DFT results

Zr2CTe [#166]
functional: GGA-PBEsol
unit cell volume (hexagonal axes, 12 atoms): 214.2 Å³
volume per atom: 17.85 Å³

Sn2ZrGeS4Se4 [#5]
functional: r²SCAN
cell volume V: 720.3 Å³
number of formula units Z: 2
volume per atom: 30.01 Å³

CaMnAsH [#129]
functional: r²SCAN
remark: doubtful
conventional cell volume (8 atoms): 138.0 Å³
volume per atom: 17.24 Å³

MnCo2AlGe2 [#164]
functional: r²SCAN
conventional cell volume (Z = 1): 78.30 Å³

TlBe2F5 [P321]
functional: r²SCAN
volume of the conventional unit cell (8 atoms): 114.2 Å³
volume per atom: 14.28 Å³

Ca2Fe12As7 [Pm]
functional: r²SCAN
unit cell volume (21 atoms): 312.5 Å³

Mo
functional: PBEsol, at 300 K with vibrations, on the crystal relaxed again in that
volume of the conventional unit cell (2 atoms): 30.82 Å³
volume per atom: 15.41 Å³

rock-salt CaS
functional: AM05
unit cell volume (Z = 4): 181.2 Å³